First-principles data

PtGa26As27 [F-43m, cubic] was studied in r2SCAN, where its unit cell volume (216 atoms) equals 4912 Å³ and its volume per atom equals 22.74 Å³.

RbLi2F3 [I4/mmm, tetragonal] was studied in r2SCAN0, where its cell volume (12 atoms) equals 142.7 Å³.

Within PBEsol, L12 VCo3 is found to have a unit-cell volume (4 atoms) of 41.64 Å³.

Within r2SCAN+rVV10, ZrCoGa [P-62m, hexagonal] is found to have a volume of the unit cell (Z = 3) of 138.0 Å³.

SrZrO3 [Cmcm, orthorhombic] was studied in PET-MAD-S 1.6 (machine-learned potential), where its unit-cell volume equals 555.6 Å³ and its number of atoms in the cell equals 40.

Within r2SCAN, GaAl2As3 [Imm2, orthorhombic] is found to have a cell volume V of 274.2 Å³ and a number of formula units Z of 2.

Within PBE, rutile-type OsO2 is found to have a cell volume (6 atoms) of 64.97 Å³.

Within HSE06, Ca6HfS8 [Fm-3m] is found to have a cell volume V of 1447 Å³, a number of atoms in the cell of 60 and a volume per atom of 24.12 Å³.

Within r2SCAN, ZrTi4Pd5 [P4/mmm, tetragonal] is found to have a volume of the conventional unit cell of 159.8 Å³ and a number of formula units Z of 1.

Li2CaAg4 [I4/mmm, tetragonal] was studied in r2SCAN, where its unit cell volume (14 atoms) equals 268.4 Å³ and its volume per atom equals 19.17 Å³.

Li2ZnGeS2Se2 [Fmm2, orthorhombic] was studied in r2SCAN, where its conventional cell volume equals 680.9 Å³ and its number of formula units Z equals 4.

NaH [P6_3/mmc, hexagonal] was studied in r2SCAN, where its cell volume (Z = 2) equals 55.88 Å³.

Within PBE, BaCaV2O6 [P4/mmm, tetragonal] is found to have a unit cell volume of 117.4 Å³ and a number of formula units Z of 1.

Within PBE, Nb2CoCuSn2 [P3m1, trigonal] is found to have a unit cell volume (Z = 1) of 104.8 Å³.

Within PET-OMAD-S (machine-learned potential), InGa2BAs3P [Cm, monoclinic] is found to have a volume of the unit cell (Z = 2) of 333.4 Å³ and a volume per atom of 20.84 Å³.

Within r2SCAN, MoP [P63/mmc] is found to have a cell volume V of 57.82 Å³ and a number of atoms in the cell of 4.

Within revPBE+D3(BJ), CuAu-I ordered GaInAs2 [P-4m2, tetragonal] is found to have a unit-cell volume of 101.3 Å³, a number of formula units Z of 1 and a volume per atom of 25.34 Å³.

Within r2SCAN, Ba2Pd6Si [P-3m1, trigonal] is found to have a unit cell volume (Z = 1) of 180.5 Å³.

Within GFN1-xTB (tight binding), SiGe [Cm] is found to have a volume of the conventional unit cell (20 atoms) of 463.1 Å³.

As2Te3 [C2/m, monoclinic] was studied in rVV10, where its volume of the conventional unit cell equals 295.8 Å³ and its number of formula units Z equals 2.

Within HSEsol, Cs3SbO3 [P2_13, cubic] is found to have a unit cell volume of 750.1 Å³ and a number of atoms in the cell of 28.

Within PBE, In3AlN2P2 [Cmm2, orthorhombic] is found to have a cell volume of 307.1 Å³ and a number of formula units Z of 2.

Y2ZnIn [Imm2] was studied in PBEsol, where its unit cell volume equals 189.8 Å³ and its number of formula units Z equals 2.

Ti4MnCo3 [Im-3m] was studied in r2SCAN, where its conventional cell volume equals 210.9 Å³ and its number of atoms in the cell equals 16.

α-MoSi2 was studied in SevenNet-0 (machine-learned potential), where its conventional cell volume equals 81.77 Å³ and its number of formula units Z equals 2.

Within r2SCAN, In6Se7 [P2_1/m, monoclinic] is found to have a cell volume (26 atoms) of 686.4 Å³.

Within r2SCAN+rVV10, TlInCl2 [Pmmn] is found to have a cell volume of 220.8 Å³ and a number of formula units Z of 2.

Within r2SCAN, VFe [Pm-3m, cubic] (remark: doubtful) is found to have a cell volume V (2 atoms) of 25.22 Å³ and a volume per atom of 12.61 Å³.

Within HSE06, Ba2B3S6Cl [P-6, hexagonal] is found to have a unit cell volume of 690.2 Å³ and a number of atoms in the cell of 24.

Within r2SCAN, RuNb4N3H2 [P-6m2] is found to have a conventional cell volume (10 atoms) of 100.2 Å³.

LiPt2 [Fd-3m] was studied in PET-OMAD-S (machine-learned potential), where its unit cell volume (24 atoms) equals 396.0 Å³.

Within r2SCAN, Pd2CrSe4 [C2/m, monoclinic] is found to have a volume of the conventional unit cell (14 atoms) of 271.0 Å³.